| Compound | Symmetry | Case | Theory | Remark | Result |
|---|---|---|---|---|---|
| Dy2Se2S | Immm | interstitial H | r2SCAN+rVV10, against HSE06's band edges | 4f levels left out | trap depth of the deepest defect level, relative to the nearest band edge 0.20 eV; donor ionization energy 0.20 eV; acceptor transition level relative to the valence band maximum 1.55 eV |
| AlInO$_{3}$ | P6$_{3}$/mmc | Cu$_{i}$ | r2SCAN, against HSE06's band edges | - | trap depth of the deepest defect level, relative to the nearest band edge 1.45 eV |